Calculated properties

[r2SCAN+U+rVV10] CaMnCl4 (P2/m, #10): exfoliation energy = 10.7 meV/Å², exfoliation energy = 46 meV/atom, exfoliation energy from a better stacking = 11.3 meV/Å², layer ionisation energy = 7.51 eV
[r2SCAN+D4] HfSe2S (P2_1/m, #11): exfoliation energy = 16.9 meV/Å²
[r2SCAN+rVV10] LuSeAt (Pmmn, #59): exfoliation energy = 13.8 meV/Å², exfoliation energy = 53 meV/atom, layer ionisation energy = 6.03 eV, layer electron affinity = 3.58 eV
[r2SCAN+rVV10] BiGeTe3 (P-31m): exfoliation energy = 16.4 meV/Å², exfoliation energy = 77 meV/atom, exfoliation energy from a better stacking = 17.0 meV/Å²
[r2SCAN+rVV10] SbTe2Se6 (C2/m): exfoliation energy = 20.0 meV/Å², exfoliation energy = 88 meV/atom, exfoliation energy from a better stacking = 20.6 meV/Å², layer states at Fermi level = 0.23 per eV per atom, layer work function = 5.44 eV
[r2SCAN+rVV10] SbBO3 (Cc, #9): exfoliation energy = 28.5 meV/Å², exfoliation energy = 123 meV/atom, exfoliation energy without relaxing the layer = 45.1 meV/Å², layer step in vacuum level = 2.18 eV
[r2SCAN+rVV10] Na2Mg(SO3)2·2H2O (P-1, #2): exfoliation energy = 32.8 meV/Å², exfoliation energy = 55 meV/atom, layer ionisation energy = 5.80 eV, layer electron affinity = 0.74 eV
[r2SCAN+D4] W4S9 (R3m, #160): exfoliation energy = 11.7 meV/Å², depth of a free layer's highest filled level below the vacuum's = 6.06 eV, net moment of a free layer = 0 μB per nm², calculated excess of a free layer's least direct gap over its band gap = 0.00 eV, calculated excess of a free layer's band gap over the crystal's = 0.01 eV